r2SCAN+U+rVV10 gives MnOCl2 (Immm) a theoretical energy gap of 0.07 eV.

PBE predicts that the calcium lead nitride CaPb3N (Pm-3m) has a theoretical energy gap of 0.00 eV.

r2SCAN0 predicts that Al4B6O15 (R3) has a theoretical energy gap of 8.96 eV.

r2SCAN gives intermetallic Ca2Pd3Au (R-3m) a theoretical energy gap of 0.00 eV.